Calculated properties

perovskite SrBiO₃ (011) covered by orthorhombic SrZnO₂ (001) was studied in r2SCAN+rVV10, where its work of separation equals 1.01 J/m², its shortest distance across equals 2.35 Å and its interface dipole equals 0.43 eV. a CuPd (110)/Sn-terminated CaSnO₃ (010) stack was studied in r2SCAN+rVV10 (remark: this method failed a lab check: a work of adhesion's change between two substrates), where its work of separation equals 1.75 J/m², its work of adhesion (at most twice the metal's surface energy) equals 1.75 J/m² and its contact angle equals 96 degrees.